Calculated properties

PET-OMat-S (machine-learned potential) predicts that rhombohedral elemental bismuth has a cell volume V (hexagonal axes) of 220.1 Å³, a number of atoms in the cell of 6 and a volume per atom of 36.68 Å³.
DFT (r2SCAN) gives Hf2CrMoN2 (Amm2) a conventional cell volume (12 atoms) of 160.5 Å³.